First-principles data

Q: What does PBEsol give for Ba3Sr2Ca (Cmmm)?
A: The conventional cell volume is 629.0 Å³ and the number of atoms in the cell is 12.

Q: What does PBEsol give for Pt3Cu (P63/mmc)?
A: The volume of the conventional unit cell is 113.9 Å³ and the number of atoms in the cell is 8.

Q: What does LDA give for CaPd2Zn2 (I4/mmm)?
A: The unit-cell volume (10 atoms) is 174.8 Å³ and the volume per atom is 17.48 Å³.

Task: estimate the r2SCAN+rVV10 result for CoPdGe2Si2 (R-3m).
Answer: unit cell volume (hexagonal axes, Z = 3) 271.0 Å³ and volume per atom 15.05 Å³